Calculated properties

Tl$_2$AlF$_5$ in Cmcm by r²SCAN (remark: has imaginary modes) -> highest phonon frequency 653 cm-1, highest longitudinal phonon frequency at gamma 653 cm-1
NiBi$_2$ in C2/m by r2SCAN+rVV10 -> highest phonon frequency 215 cm-1, mean phonon frequency 99 cm-1, Debye temperature of the mean phonon frequency 190 K, widest phonon gap 17 cm-1, zero point energy 18.5 meV/atom, isochoric specific heat at 298 K 0.153 J/(g K)
Cs2PtCl4 (cesium tetrachloroplatinate(II)) in P4/mmm by r2SCAN+rVV10 -> highest phonon frequency 324 cm-1, mean phonon frequency 137 cm-1, Debye temperature of the mean phonon frequency 262 K, widest phonon gap 110 cm-1, zero point energy 25.4 meV/atom, isochoric specific heat at 298 K 0.275 J/(g K)
Na$_5$Zr$_2$F$_{13}$ in C2/m by r²SCAN -> highest phonon frequency 599 cm-1, highest longitudinal phonon frequency at gamma 599 cm-1, mean phonon frequency 258 cm-1, Debye temperature of the mean phonon frequency 495 K, widest phonon gap 0 cm-1, zero point energy 48.0 meV/atom
K$_2$HgO$_2$ in I4/mmm by r²SCAN -> highest phonon frequency 696 cm-1, highest longitudinal phonon frequency at gamma 696 cm-1, mean phonon frequency 207 cm-1, Debye temperature of the mean phonon frequency 396 K, widest phonon gap 295 cm-1, zero point energy 38.4 meV/atom
Y$_2$ZnRhO$_6$ in P2$_1$/c by r²SCAN (remark: may be too low, without LO-TO splitting) -> highest phonon frequency 659 cm-1
NaHoP$_2$O$_7$ in P2$_1$/c by r²SCAN -> highest phonon frequency 1250 cm-1, highest longitudinal phonon frequency at gamma 1247 cm-1, mean phonon frequency 470 cm-1, Debye temperature of the mean phonon frequency 902 K, widest phonon gap 151 cm-1, zero point energy 87.4 meV/atom
Nb2Ru3Sn2 in R3m by r²SCAN -> highest phonon frequency 283 cm-1, highest longitudinal phonon frequency at gamma 283 cm-1, mean phonon frequency 176 cm-1, Debye temperature of the mean phonon frequency 337 K, widest phonon gap 0 cm-1, zero point energy 32.7 meV/atom